{"compound": "glassy Sb₅₈Se₄₂", "method": "r2SCAN+rVV10", "remark": "a learned potential made the glass", "density [g/cm³]": 5.62}
{"compound": "Li₅Ga₄", "space_group": "P3̄m1", "measured": "density = 3.8 g/cm³ (trigonal, X-ray diffraction), a = 4.375, c = 8.257 Å (trigonal, X-ray diffraction)", "method": "r2SCAN", "density [g/cm³]": 3.919, "mean distance to the nearest neighbour [Å]": 2.645, "lattice constant a [Å]": 4.318, "lattice constant c [Å]": 8.230, "mean distance from the Ga site to its 14 nearest neighbours [Å]": 2.851}
{"compound": "LaAl3(BO3)4", "space_group": "R32", "method": "r2SCAN+U", "density [g/cm³]": 4.06, "energy above competing phases [meV/atom]": -2}
{"compound": "Ho₂PdGe₆", "space_group": "Amm2", "method": "r2SCAN", "density [g/cm³]": 8.17}
{"compound": "CuBe3GaO5", "space_group": "P3m1", "method": "r2SCAN", "density [g/cm³]": 4.74, "energy above competing phases [meV/atom]": 49, "cohesive energy [eV/atom]": 5.55}
{"compound": "melt-quenched amorphous Fe₇₉B₁₆C₅", "method": "r2SCAN", "remark": "a learned potential made the glass", "density [g/cm³]": 7.34}
{"compound": "Pd₂CuSn", "space_group": "Pmmn", "measured": "Pd2CuSn (cabriite, Pmmm): density = 11.1 g/cm³", "method": "r2SCAN", "density [g/cm³]": 10.65, "mean distance to the nearest neighbour [Å]": 2.731, "lattice constant a [Å]": 4.578, "lattice constant b [Å]": 5.749, "lattice constant c [Å]": 4.682, "shortest distance from Pd to another atom [Å]": 2.728}
{"compound": "glassy 90.5La₂O₃-9.5ZrO₂ (mol%)", "method": "r2SCAN+rVV10", "remark": "a learned potential made the glass", "density [g/cm³]": 6.10}
{"compound": "Zn₅O₄", "space_group": "P4̄m2", "method": "r2SCAN", "density [g/cm³]": 5.50, "cohesive energy [eV/atom]": 3.43, "states at Fermi level [per eV per atom]": 0.031}
{"compound": "GaVF6", "space_group": "R-3", "method": "r2SCAN+rVV10", "density [g/cm³]": 4.21, "energy above competing phases [meV/atom]": 4, "cohesive energy [eV/atom]": 4.75}
{"compound": "MgRh2TiO6", "space_group": "R3", "method": "r2SCAN+U", "density [g/cm³]": 6.00, "energy above competing phases [meV/atom]": 41}
{"compound": "Ca₅Rh₁₉P₁₂", "space_group": "P6̄2m", "method": "r2SCAN", "density [g/cm³]": 7.83, "energy above competing phases [meV/atom]": -48, "cohesive energy [eV/atom]": 5.32, "states at Fermi level [per eV per atom]": 0.59}
{"compound": "ZnGaAlO₄", "space_group": "Imma", "method": "r2SCAN", "density [g/cm³]": 5.42, "energy above competing phases [meV/atom]": 8, "cohesive energy [eV/atom]": 5.18}
{"compound": "Ti₃O(CO₃)₅", "space_group": "P1", "method": "r2SCANh", "density [g/cm³]": 2.78}
{"compound": "ordered InAs₀.₅P₀.₅", "space_group": "P4̄m2", "method": "r2SCAN", "density [g/cm³]": 5.15, "energy above competing phases [meV/atom]": 6, "cohesive energy [eV/atom]": 3.14}
{"compound": "Mg₂ZrCu", "space_group": "I4/mmm", "method": "r2SCAN", "density [g/cm³]": 4.41, "energy above competing phases [meV/atom]": 15, "cohesive energy [eV/atom]": 3.33, "states at Fermi level [per eV per atom]": 0.47}